First-principles data

When holes in RuSbS (space group P21/c) is calculated with HSE06+SOC, the highest power factor over relaxation time (300 K) is 17 ×10¹⁰ W/(m K² s), the highest power factor over relaxation time (600 K) is 42 ×10¹⁰ W/(m K² s) and the highest power factor over relaxation time (900 K) is 57 ×10¹⁰ W/(m K² s).

When electron carriers in monoclinic Sr3CaSn4O12 (space group Pm, #6) is calculated with HSE06+SOC, the highest power factor over relaxation time (300 K) is 2.5 ×10¹⁰ W/(m K² s), the highest power factor over relaxation time (600 K) is 6.9 ×10¹⁰ W/(m K² s) and the highest power factor over relaxation time (900 K) is 13 ×10¹⁰ W/(m K² s).

We ran HSE06+SOC on electron carriers in monoclinic lanthanum beryllate (space group C2/c, #15) and found that its highest power factor over relaxation time (300 K) is 18 ×10¹⁰ W/(m K² s), its highest power factor over relaxation time (600 K) is 33 ×10¹⁰ W/(m K² s) and its highest power factor over relaxation time (900 K) is 39 ×10¹⁰ W/(m K² s).

When holes in InGeTaO6 (space group P-31c) is calculated with r2SCAN+SOC, the highest power factor over relaxation time (300 K) is 27 ×10¹⁰ W/(m K² s), the highest power factor over relaxation time (600 K) is 33 ×10¹⁰ W/(m K² s) and the highest power factor over relaxation time (900 K) is 33 ×10¹⁰ W/(m K² s).